{"compound": "WNa₄O₅", "space_group": "I4", "method": "GGA-PBE", "magnetic moment [μB per formula unit]": 0.00}